DFT results

r2SCAN predicts that Al2Mg in No. 227 has a volume per atom of 18.3 Å³/atom.